DFT results

We ran an independent-particle absorption spectrum (r²SCAN+rVV10, shifted to HSE06's gap) on rhombohedral ordered Mg0.5Hg0.5Te (space group R3m) and found that its maximum theoretical power conversion efficiency (PCE) of a solar absorber layer 30 nm thick is 10.38 %, its calculated absorption onset offset E_onset − Eg is 0.04 eV, its Δn at 589 nm is 0.005 and its n(589 nm) is 3.04.